[r2SCAN+rVV10] Au4Ag9Li3Te8 [#146]: rigidity modulus = 14 GPa, E-modulus = 38 GPa
[PBEsol] ordered Hf0.5Ti0.5Ge [#11]: cell volume per atom = 16.8 A^3/atom